DFT results

Formula; Symmetry; Theory; Result
Al3GaS2SeTe; Pm, No. 6; DFT (r2SCAN); "volume of the conventional unit cell 209.7 Å³; number of atoms in the cell 8"
Cu4In3SbSn2; P3m1, No. 156; SevenNet-l3i5 (machine-learned potential); "volume of the conventional unit cell 211.8 Å³; number of formula units Z 1"
Co3O6PdPt2; C2/m, No. 12; PET-OMat-S (machine-learned potential); volume of the conventional unit cell (24 atoms) 251.7 Å³
Zr3O2; Cm; DFT (r2SCAN); "volume of the conventional unit cell (Z = 30) 2235 Å³; volume per atom 14.90 Å³"
B4CrCuNb4; P4/m, No. 83; hybrid DFT (HSE06); volume of the conventional unit cell (10 atoms) 113.2 Å³
Ge2HfO8Sn; C2/m, No. 12; DFT (r2SCAN); "volume of the conventional unit cell 259.6 Å³; number of atoms in the cell 24; volume per atom 10.82 Å³"
NaCdPS4; I-4; DFT-PBEsol; "volume of the conventional unit cell 365.7 Å³; number of atoms in the cell 14"
CrP2; C2/m; DFT-PBEsol; volume of the conventional unit cell (12 atoms) 146.9 Å³
AgGe2P3; Cm, No. 8; MACE-MPA-0 (machine-learned potential); volume of the conventional unit cell (12 atoms) 250.8 Å³
BC2N; P2221, No. 17; PET-MAD-S 1.6+D3(BJ) (machine-learned potential); "volume of the conventional unit cell (Z = 2) 46.50 Å³; volume per atom 5.812 Å³"
As2CaCuO7; P21/c, No. 14; DFT-PBEsol; "volume of the conventional unit cell 561.9 Å³; number of formula units Z 4"
NbRu2V3; P4/mmm, No. 123; DFT-PBEsol; "volume of the conventional unit cell 82.72 Å³; number of atoms in the cell 6; volume per atom 13.79 Å³"
HgO4S; Pmn21, No. 31; hybrid DFT (HSE06); "volume of the conventional unit cell 157.9 Å³; number of atoms in the cell 12; volume per atom 13.16 Å³"
Mg4Se3Te; Cm; hybrid DFT (HSE06); "volume of the conventional unit cell 449.5 Å³; number of formula units Z 2; volume per atom 28.09 Å³"
Ba2LaO6Sb; C2/m, No. 12; MACE-MPA-0+D3(BJ) (machine-learned potential); volume of the conventional unit cell (20 atoms) 325.6 Å³
Ag3Cs2; P-3m1, No. 164; DFT-PBEsol; "volume of the conventional unit cell 216.1 Å³; number of formula units Z 1; volume per atom 43.21 Å³"
Cu3GaO3; P1, No. 1; DFT (r2SCAN); "volume of the conventional unit cell 758.1 Å³; number of formula units Z 10; volume per atom 10.83 Å³"
Ba2ClKO6; R-3m, No. 166; hybrid DFT (HSE06); "volume of the conventional unit cell (hexagonal axes) 419.8 Å³; number of formula units Z 3"
ZrPt2In; Fm-3m; DFT-PBEsol; "volume of the conventional unit cell 284.1 Å³; number of atoms in the cell 16"
AcHO; R-3m, No. 166; r²SCAN+D4; volume of the conventional unit cell (hexagonal axes, 18 atoms) 313.4 Å³
Ba2CuO3; Immm, No. 71; hybrid DFT (HSE06); volume of the conventional unit cell (Z = 2) 203.8 Å³
Co2Fe; I4/mmm; DFT-PBE; "volume of the conventional unit cell 67.14 Å³; number of atoms in the cell 6"
Ba2SrCl6; P-62m; vdW-DF3-opt2; "volume of the conventional unit cell (9 atoms) 243.5 Å³; volume per atom 27.05 Å³"
CsSO3F; R3m; hybrid DFT (HSE06); "volume of the conventional unit cell (hexagonal axes) 392.6 Å³; number of atoms in the cell 18"